Calculated properties

Ba3GaN3 (barium gallium nitride) [#176]
functional: r²SCANh
formation energy per atom: -0.68 eV atom⁻¹

MgCd3Te4 [Amm2]
functional: r²SCAN+rVV10
formation energy per atom: -0.64 eV atom⁻¹

LiOsF6 (lithium osmium fluoride) [#148]
functional: vdW-DF-C09
remark: doubtful: it relaxed to a cell whose proportions differ from the given one's by over 8%
formation energy per atom: -2.22 eV atom⁻¹

beta-AuTi3
functional: r²SCAN+D3(BJ)-ATM
formation energy per atom: -0.40 eV atom⁻¹

SrCa2ZnSe4 (strontium calcium zinc selenide) [#63]
functional: r²SCAN+rVV10
formation energy per atom: -1.91 eV atom⁻¹

Au2NiGa [I4/mmm]
functional: DFT (PBEsol)
formation energy per atom: -0.09 eV atom⁻¹

intermetallic AuInGa2 [#11]
functional: r2SCAN meta-GGA
formation energy per atom: -0.09 eV atom⁻¹

CCu2Se3 [#5]
functional: r²SCAN+rVV10
formation energy per atom: -0.02 eV atom⁻¹

Cu(OH)Cl [P21/c]
functional: r²SCAN+U+rVV10
formation energy per atom: -0.93 eV atom⁻¹

YCo3 [R-3m]
functional: r2SCAN meta-GGA
formation energy per atom: -0.13 eV atom⁻¹

intermetallic ZrTa2Ga [#63]
functional: r2SCAN meta-GGA
formation energy per atom: -0.32 eV atom⁻¹

CdGeInTe4Tl [#23]
functional: PET-MAD-S 1.6 (machine-learned potential)
formation energy per atom: -0.31 eV atom⁻¹

O6TeW [#148]
functional: r2SCAN meta-GGA
formation energy per atom: -1.60 eV atom⁻¹

intermetallic Cs2Pb3 [#15]
functional: r2SCAN meta-GGA
formation energy per atom: -0.33 eV atom⁻¹

AsCaPSrZn [#36]
functional: r2SCAN meta-GGA
formation energy per atom: -1.18 eV atom⁻¹

Na3PaHf2Te6 [P-1]
functional: r²SCAN+rVV10
formation energy per atom: -1.00 eV atom⁻¹